First-principles data

Formula & Space group & Theory & Result \\
\hline
RbZn2AsSe & I-4m2 & MACE-MPA-0 (machine-learned potential) & volume of the unit cell 303.7 Å³; number of formula units Z 2; volume per atom 30.37 Å³ \\
monoclinic Cl3 K2 N3 O5 Ru1 & P21/m, No. 11 & DFT-r2SCAN & cell volume (28 atoms) 531.7 Å³ \\
orthorhombic Sb1 Zr1 & Cmcm, No. 63 & r²SCAN+rVV10 & unit cell volume (Z = 12) 564.0 Å³ \\
tetragonal Ag1 Au2 In2 Ni1 & P-4m2, No. 115 & r²SCAN+rVV10 & conventional cell volume (Z = 1) 120.6 Å³; volume per atom 20.10 Å³ \\
MgSc2GeO6 & P21/c & MACE-MPA-0 (machine-learned potential) & cell volume V (20 atoms) 206.8 Å³ \\
orthorhombic Al6 Co5 Cu1 & Cmmm, No. 65 & DFT-PBEsol & unit-cell volume 276.4 Å³; number of atoms in the cell 24 \\
monoclinic Al3 In1 Mg3 O12 Sc2 & Cm, No. 8 & DFT-PBEsol & unit cell volume (Z = 2) 458.7 Å³ \\
orthorhombic As2 Ga2 Mg1 Mn1 & Pnma, No. 62 & DFT-PBE & conventional cell volume 440.6 Å³; number of atoms in the cell 24 \\